r2SCAN predicts that BiHfGe2O8 (space group No. 119) has an absorptive part of the interband relative permittivity at 0.5 eV of 0.00, an absorptive part of the interband relative permittivity at 0.75 eV of 0.00, an absorptive part of the interband relative permittivity at 1 eV of 0.00, an absorptive part of the interband relative permittivity at 1.25 eV of 0.00, an absorptive part of the interband relative permittivity at 1.5 eV of 0.06 and an absorptive part of the interband relative permittivity at 2 eV of 1.3.
r2SCAN gives BaAc2H8 (space group No. 71) an occupation n_5p per Ba atom of 6.0, a DOS-weighted average of E − E_VBM over occupied Ba 5p states of -11.97 eV, an occupation n_6d per Ac atom of 1.9, a DOS-weighted average of E − E_VBM over occupied Ac 6d states of -2.35 eV, an occupation n_5f per Ac atom of 0.4 and a DOS-weighted average of E − E_VBM over occupied Ac 5f states of -1.54 eV.
r²SCAN+rVV10 gives C11H18O4 (space group No. 2) an occupation n_2p per C atom of 2.8, a DOS-weighted average of E − E_VBM over occupied C 2p states of -4.18 eV, an occupation n_1s per H atom of 0.7, a DOS-weighted average of E − E_VBM over occupied H 1s states of -4.31 eV, an occupation n_2p per O atom of 4.5 and a DOS-weighted average of E − E_VBM over occupied O 2p states of -3.20 eV.
r2SCAN gives Ba10(PO4)6S (space group P-3) a per cent change in a-axis length for a unit-cell volume change of 1 per cent of 0.37 and a % change in c per 1% change in cell volume of 0.27.
r2SCAN predicts that Pd6Cu2In (space group No. 12) has an avg. Bader charge (Pd) of -0.21 e, an avg. Bader charge (Cu) of 0.23 e and an avg. Bader charge (In) of 0.80 e.
HSE06 gives Rb2CuGeCl5 (space group No. 36) a computed band gap of 2.86 eV.
PBEsol gives the Sc6Sn2O(0001) surface (space group No. 164) (15.3 Å slab) a mean density of states in a window of roughly ±0.2 eV centred on EF of 1.279 states/eV per atom.
HSE06 predicts that fluorine incorporated on the oxygen sublattice (FO) in cubic antiperovskite Ca3GeO (space group No. 221) (remark: further charges may be stable) has an E(+/0) - E_VBM of 0.49 eV and an E_CBM - E(+/0) of 0.00 eV.